trigonal Ni25Ge9 [No. 147] by DFT (r2SCAN) -> unit cell volume (34 atoms) 385.2 Å³
trigonal Ru2Rh3Co3 [No. 156] by PET-OMat-S (machine-learned potential) -> unit cell volume 104.0 Å³, number of atoms in the cell 8
monoclinic C15H12ClN3O4 [No. 9] by r2SCAN+rVV10 -> unit cell volume (Z = 4) 1365 Å³
cubic LuPdTe [No. 216] by DFT (r2SCAN) -> unit cell volume (Z = 4) 282.6 Å³
tetragonal BaCu2P2 [No. 139] by DFT (r2SCAN) -> unit cell volume (10 atoms) 192.6 Å³, volume per atom 19.26 Å³
monoclinic ReCoCu2AuGe [No. 12] by DFT (r2SCAN) -> unit cell volume 1981 Å³, number of formula units Z 24
CuAu-ordered GaInP2 by GFN1-xTB (tight binding) -> unit cell volume 96.25 Å³, number of formula units Z 1, volume per atom 24.06 Å³
1T-silicon ditelluride by vdW-DF3-opt2 -> unit cell volume (3 atoms) 82.02 Å³
orthorhombic HfCoGe [No. 62] by DFT (r2SCAN) -> unit cell volume (12 atoms) 181.0 Å³, volume per atom 15.08 Å³
tetragonal ScNi2Si2 [No. 139] by SCAN -> unit cell volume 135.6 Å³, number of atoms in the cell 10, volume per atom 13.56 Å³
tetragonal OsIrBe2Si [No. 129] by DFT (r2SCAN) -> unit cell volume (10 atoms) 113.6 Å³
orthorhombic V3Ru [No. 71] by PET-MAD-S 1.6 (machine-learned potential) -> unit cell volume 106.4 Å³, number of formula units Z 2
hexagonal MoAu3 [No. 194] by rMS-RPBEl -> unit cell volume 134.2 Å³, number of formula units Z 2
Cs3TlPb4O6 [P21/m] by hybrid DFT (HSE06) -> unit cell volume 793.0 Å³, number of formula units Z 2, volume per atom 28.32 Å³
trigonal Rh(CO2)(CO3) [No. 143] by HSE06+D3 -> unit cell volume (Z = 6) 644.2 Å³, volume per atom 13.42 Å³
2H-cuprous aluminate [No. 194] by PET-OMat-S (machine-learned potential) -> unit cell volume (Z = 2) 81.59 Å³
CdZnSeTe [Ima2] by DFT (PBE) -> unit cell volume 947.5 Å³, number of formula units Z 8, volume per atom 29.61 Å³
monoclinic Hf3Zr2Si4 [No. 14] by DFT (r2SCAN) -> unit cell volume 323.5 Å³, number of formula units Z 2, volume per atom 17.97 Å³
Rb2SnPbI6 [P4/mmm] by PET-MAD-S 1.6 (machine-learned potential) -> unit cell volume 491.7 Å³, number of formula units Z 1
triclinic Sr2CrN3 [No. 2] by DFT (r2SCAN) -> unit cell volume 186.6 Å³, number of atoms in the cell 12, volume per atom 15.55 Å³
tetragonal CeYAg4In2 [No. 123] by DFT (PBEsol) -> unit cell volume 167.2 Å³, number of formula units Z 1, volume per atom 20.90 Å³
tetragonal Y2HfRh2 [No. 127] by DFT (r2SCAN) -> unit cell volume (10 atoms) 215.9 Å³
orthorhombic SrFe2AmO6 [No. 31] by r2SCAN+U -> unit cell volume 236.6 Å³, number of atoms in the cell 20, volume per atom 11.83 Å³
hexagonal Na3Ca3P2Sb [No. 189] by DFT (r2SCAN) -> unit cell volume (Z = 1) 221.2 Å³, volume per atom 24.58 Å³